Simulation summary

At the DFT-r2SCAN level, Sr4Ni2Ge (P-3m1) shows a unit cell volume of 238.8 Å³, a number of formula units Z of 1 and a volume per atom of 34.12 Å³.